Simulation summary

K3NaRe2O9 (P6_3/mmc, #194)
functional: DFT-r2SCAN
calculated minimum vertical gap between the valence and conduction bands: 2.31 eV
calculated SOC-corrected band gap: 2.23 eV

SiPN3 (P2_1, #4)
functional: DFT-HSE06
calculated minimum vertical gap between the valence and conduction bands: 5.89 eV
crystallographic density D_x: 3.00 g/cm3
ΔE vs. competing phases: 15 meV atom⁻¹

Ca2NiCoSi4O12 (C2)
functional: DFT-HSE06
calculated minimum vertical gap between the valence and conduction bands: 4.89 eV

C5H12BrNO (P2_1/m, #11)
functional: DFT-HSE06
calculated minimum vertical gap between the valence and conduction bands: 6.36 eV
calculated SOC-corrected band gap: 6.18 eV
calculated minimum vertical band gap in the presence of SOC: 6.26 eV

MoTeSe (P-3m1, #164)
functional: DFT-HSE06
calculated minimum vertical gap between the valence and conduction bands: 1.63 eV
calculated SOC-corrected band gap: 0.93 eV
calculated minimum vertical band gap in the presence of SOC: 1.51 eV

CaSbAsO6 (P312, #149)
functional: DFT-HSE06
calculated minimum vertical gap between the valence and conduction bands: 5.40 eV

TiNb3O6 (R-3, #148)
functional: DFT-HSE06
calculated minimum vertical gap between the valence and conduction bands: 1.60 eV
calculated SOC-corrected band gap: 1.39 eV
crystallographic density D_x: 5.42 g/cm3
ΔE vs. competing phases: -61 meV atom⁻¹

Cs3PbHg2F9 (P-3m1, #164)
functional: DFT-HSE06
calculated minimum vertical gap between the valence and conduction bands: 3.94 eV
calculated SOC-corrected band gap: 2.61 eV
calculated minimum vertical band gap in the presence of SOC: 3.87 eV

RbPb2LaBr8 (P2/m, #10)
functional: DFT-HSE06
calculated minimum vertical gap between the valence and conduction bands: 3.82 eV
calculated SOC-corrected band gap: 3.25 eV
calculated minimum vertical band gap in the presence of SOC: 3.25 eV

TlPu(CO3)2 (C2/c, #15)
functional: DFT-r2SCAN
calculated minimum vertical gap between the valence and conduction bands: 0.90 eV
calculated SOC-corrected band gap: 0.78 eV

CdGa4P4S (R3m)
functional: DFT-HSE06
calculated minimum vertical gap between the valence and conduction bands: 2.36 eV
calculated SOC-corrected band gap: 2.33 eV

PdIn6Ga2O8 (Fm-3m, #225)
functional: DFT-HSE06
calculated minimum vertical gap between the valence and conduction bands: 1.93 eV
calculated SOC-corrected band gap: 1.85 eV